{"compound": "perovskite KCoF3", "method": "PBE0", "lattice constant a [Å]": 4.083, "measured": "a = 4.069 Å (cubic perovskite, single crystal, 293 K, X-ray diffraction)"}